Calculated properties

PdPbI6 (R-3m)
functional: PBEsol+DMFT
electronic heat capacity coefficient γ: 5.864 mJ/(mol K²)

Ta2V2CN3(11-20) surface (P3m1), 4.7 Å thick film
functional: PBEsol+DMFT
electronic heat capacity coefficient γ: 15.552 mJ/(mol K²)

Ni2GaS3 (Cm)
functional: PBEsol+DMFT
electronic heat capacity coefficient γ: 11.106 mJ/(mol K²)

YPtMn (Pmma), using the YNiMn cell parameters
functional: PBEsol+DMFT
electronic heat capacity coefficient γ: 6.084 mJ/(mol K²)